| Crystal | Space group | Method | Total-energy difference E − E(ordered Imm2) [meV per atom] |
|---|---|---|---|
| Cd3S2Te | Cc | MACE-MPA-0+D3(BJ) (machine-learned potential) | -0.538 |